First-principles data

crystal	symmetry	functional	result
monoclinic BaGeMoO5	C2/c	r2SCAN+U	unit cell volume (32 atoms) 457.6 Å³; volume per atom 14.30 Å³
monoclinic B4N3P	Cm	DFT-PBE	unit-cell volume (Z = 2) 118.4 Å³; volume per atom 7.403 Å³
TiPt2Zn	I4/mmm	DFT-r2SCAN	volume of the unit cell 117.3 Å³; number of atoms in the cell 8; volume per atom 14.66 Å³
monoclinic Mg3Au2Al5	C2/m	DFT-r2SCAN	unit cell volume (Z = 16) 2899 Å³
Mn2GaC MAX phase	P63/mmc	r2SCAN+rVV10	volume of the unit cell 89.44 Å³; number of atoms in the cell 8; volume per atom 11.18 Å³
triclinic Zn15Hf16WO48	P1	DFT-r2SCAN	unit cell volume 940.8 Å³; number of formula units Z 1
orthorhombic ZrHfMo2Si4	Pmm2	DFT-PBE	unit cell volume 132.2 Å³; number of formula units Z 1; volume per atom 16.53 Å³
MgLuZn	P-62m	r2SCAN-L	unit cell volume 190.0 Å³; number of formula units Z 3; volume per atom 21.11 Å³
orthorhombic NbMo	Amm2	r2SCAN+rVV10+SOC	unit cell volume (Z = 8) 264.4 Å³
Zr2Ta2Au	I4/mmm	DFT-r2SCAN	volume of the unit cell 196.3 Å³; number of formula units Z 2
rhombohedral PdBO2	R-3m	DFT-r2SCAN	unit cell volume (hexagonal axes, 12 atoms) 99.72 Å³
tetragonal ZrPd8	I4/mmm	DFT-PBEsol	cell volume 270.6 Å³; number of formula units Z 2; volume per atom 15.03 Å³
triclinic Ir2Cu2S5O	P1	DFT-r2SCAN	conventional cell volume 161.8 Å³; number of formula units Z 1
cubic MgIrCoAl	F-43m	DFT-PBEsol	volume of the conventional unit cell 209.0 Å³; number of atoms in the cell 16
cubic HgTe	F-43m	DFT-PBEsol	cell volume V 276.9 Å³; number of atoms in the cell 8
orthorhombic LaPt2Be	Cmcm	DFT-r2SCAN	volume of the conventional unit cell (16 atoms) 294.1 Å³
orthorhombic K5InSe4	Pbca	r2SCAN+rVV10	unit cell volume 2762 Å³; number of formula units Z 8; volume per atom 34.52 Å³
tetragonal SiNbTa2O8	P-4m2	PET-OMat-S (machine-learned potential)	unit cell volume (12 atoms) 128.1 Å³
hexagonal ScTe	P63/mmc	DFT-r2SCAN	volume of the unit cell 203.2 Å³; number of atoms in the cell 8; volume per atom 25.40 Å³
orthorhombic VCo2NiSi2	Pmc21	SevenNet-0 (machine-learned potential)	unit cell volume 139.8 Å³; number of formula units Z 2
orthorhombic IrCu2Al3	Cmmm	r2SCAN+rVV10	volume of the conventional unit cell (Z = 2) 156.0 Å³
4H-SnS2	P63mc	DFT (LDA)	unit cell volume (6 atoms) 129.6 Å³; volume per atom 21.60 Å³
rhombohedral Ru5Ni	R32	DFT-r2SCAN	cell volume (hexagonal axes) 234.8 Å³; number of formula units Z 3
tetragonal MoCo2Ag	P4/mmm	DFT-PBEsol	unit cell volume 51.03 Å³; number of formula units Z 1; volume per atom 12.76 Å³
Nb2Ni7	C2/m	DFT-PBEsol	cell volume (18 atoms) 211.6 Å³
trigonal Sr2Pd6Si	P-3m1	DFT-r2SCAN	conventional cell volume (9 atoms) 168.0 Å³; volume per atom 18.67 Å³
hexagonal LaMgGa	P-62m	r2SCAN+rVV10	unit cell volume (Z = 3) 227.9 Å³; volume per atom 25.32 Å³
rhombohedral AgBi2	R3m	DFT-r2SCAN	unit cell volume (hexagonal axes, 9 atoms) 269.5 Å³; volume per atom 29.94 Å³
tetragonal KAg2BN2	I4/mmm	RPBE	cell volume V (12 atoms) 198.9 Å³
rhombohedral Cs3C8	R-3m	r2SCAN+rVV10	volume of the unit cell (hexagonal axes, Z = 3) 984.1 Å³; volume per atom 29.82 Å³
orthorhombic WMoSe4	Pmmn	MACE-MPA-0+D3(BJ) (machine-learned potential)	volume of the conventional unit cell 247.5 Å³; number of formula units Z 2
rhombohedral Cs4SnGeI12	R-3m	PET-OMAD-S (machine-learned potential)	unit cell volume (hexagonal axes) 2231 Å³; number of formula units Z 3